First-principles data

[PBEsol+DMFT] Hf2PdSb3 [P-4m2]: electronic specific heat coefficient = 6.792 mJ/(mol K²)
[PBEsol+DMFT] Hf3Pd2In3 [P-62m, #189]: electronic specific heat coefficient = 13.328 mJ/(mol K²)
[PBEsol+DMFT] Co6IrPt [P4/mmm, #123]: electronic specific heat coefficient = 98.72 mJ/(mol K²)
[PBEsol+DMFT] WTiMo2S8 [P-6m2]: electronic specific heat coefficient = 2.35 mJ/(mol K²)
[PBEsol+DMFT] Ca4Mg2Co3Rh [C2, #5]: electronic specific heat coefficient = 83.57 mJ/(mol K²)
[PBEsol+DMFT] PdCuAu6 [I4/mmm, #139]: electronic specific heat coefficient = 5.368 mJ/(mol K²)
[PBEsol+DMFT] Ni3GeTe2, isolated sheet, bilayer, parallel stacking, Te over Te: electronic specific heat coefficient = 8.430 mJ/(mol K²)
[PBEsol+DMFT] Fe3GaN [Cmcm, #63]: electronic specific heat coefficient = 99.30 mJ/(mol K²)